Simulation summary

## CsYTe3O8 in R-3
rev-vdW-DF2 results
unit cell volume (hexagonal axes): 1357 Å³
number of formula units Z: 6
volume per atom: 17.40 Å³

## NbRu2Mg in Fm-3m
GGA-PBEsol results
unit cell volume: 237.8 Å³
number of atoms in the cell: 16